Simulation summary

[r2SCAN] Hf4Mn (space group I4/m): nearest-neighbour Hf–Mn distance = 2.72 angstrom
[r2SCAN] Y4Rh3Ga (space group Pmm2): nearest-neighbour Rh–Ga distance = 2.59 angstrom, nearest-neighbour Y–Rh distance = 2.80 angstrom
[r2SCAN] Bi2Pd2ScY (space group No. 6): nearest-neighbour Sc–Pd distance = 2.77 angstrom, nearest-neighbour Pd–Bi distance = 2.78 angstrom, nearest-neighbour Y–Pd distance = 2.86 angstrom
[r2SCAN] In9Au2La3 (space group No. 71): nearest-neighbour In–In distance = 2.86 angstrom, nearest-neighbour Au–In distance = 2.89 angstrom, nearest-neighbour La–Au distance = 3.32 angstrom, nearest-neighbour La–In distance = 3.35 angstrom
[r2SCAN] SnRh15Ti4 (space group No. 123): nearest-neighbour Ti–Rh distance = 2.66 angstrom, nearest-neighbour Rh–Rh distance = 2.68 angstrom, nearest-neighbour Rh–Sn distance = 2.72 angstrom
[r2SCAN] MgLi2GeCl6 (space group No. 146): nearest-neighbour Mg–Cl distance = 2.49 angstrom, nearest-neighbour Li–Cl distance = 2.50 angstrom, nearest-neighbour Ge–Cl distance = 2.62 angstrom
[r2SCAN] Nd2(HPO3)3·H2O (space group P21/c): nearest-neighbour H–O distance = 0.98 angstrom, nearest-neighbour H–P distance = 1.39 angstrom, nearest-neighbour P–O distance = 1.50 angstrom, nearest-neighbour Nd–O distance = 2.33 angstrom
[r2SCAN] Pd2Rh3Ca8 (space group No. 65): nearest-neighbour Ca–Rh distance = 2.92 angstrom, nearest-neighbour Ca–Pd distance = 3.01 angstrom